Computed values

PdPt3Sb2 in C2/m by DFT (r2SCAN) => E_form -0.28 eV/atom
RbTlGeS3 in C2/m by r2SCAN+rVV10 => bulk modulus K 20 GPa
Ag2NiSn in P4/nmm by vdW-DF-C09 => computed band-gap energy 0.00 eV
LaPuZn2As2O2 in P4mm by DFT (r2SCAN) => total magnetic moment per atom 0.62 μB per atom